First-principles data

When RhIr2 in P-3m1, trigonal is calculated with HSE06, the unit-cell volume (3 atoms) is 41.40 Å³.

We ran MS2 on half-Heusler LaPdBi and found that its unit cell volume (12 atoms) is 322.3 Å³.

When MoTe in Pnma, orthorhombic is calculated with r²SCAN+rVV10, the volume of the unit cell is 157.4 Å³ and the number of formula units Z is 4.

We ran CHGNet 0.3.0 (machine-learned potential) on CoIn2PbO6 in R3, rhombohedral and found that its cell volume (hexagonal axes, Z = 3) is 392.4 Å³ and its volume per atom is 13.08 Å³.

We ran PET-OMat-S (machine-learned potential) on TiFe2 in C2/m, monoclinic (remark: not the ground state) and found that its unit cell volume is 77.27 Å³ and its number of atoms in the cell is 6.

When Pt2SnTe2 in C2/m, monoclinic is calculated with r²SCAN+rVV10, the unit cell volume is 462.0 Å³ and the number of atoms in the cell is 20.

We ran GGA-PBEsol on NbSiC2 in P3m1 and found that its volume of the conventional unit cell is 145.6 Å³ and its number of atoms in the cell is 12.

When BeAg2SiTeSe3 in P1 is calculated with r²SCAN, the conventional cell volume is 189.5 Å³, the number of atoms in the cell is 8 and the volume per atom is 23.69 Å³.